Li₂MnN₂ (Ibam); r2SCAN, for its lowest face; surface energy γ: 0.75 J/m2; surface ionisation energy (IE) for this crystal face: 3.08 eV